First-principles data

Crystal	Space group	System	Functional	Remark	Result
rhombohedral HfZnO3	No. 148	(0001) facet, on: cation	DFT (r2SCAN)	-	adsorption energy of H2O on a metal or metalloid ion -0.76 eV; adsorption energy of NH3 on a metal or metalloid ion -1.04 eV; adsorption energy of H2O on a metal or metalloid ion less that of NH3 0.29 eV
tetragonal Fe2Ba3O6	No. 139	(001) facet	DFT (r2SCAN)	with the H2O split	adsorption energy of H2O on a metal or metalloid ion -0.79 eV; adsorption energy of H2O on a metal or metalloid ion less that of NH3 -0.37 eV